Calculated properties

compound; space group; functional; result
Sc2Au4ZnAl; P-3m1; r2SCAN; "volume of the unit cell 145.8 Å³; number of atoms in the cell 8"
In2 Se1; R-3m, #166; HISS; "unit-cell volume (hexagonal axes) 494.1 Å³; number of formula units Z 6; volume per atom 27.45 Å³"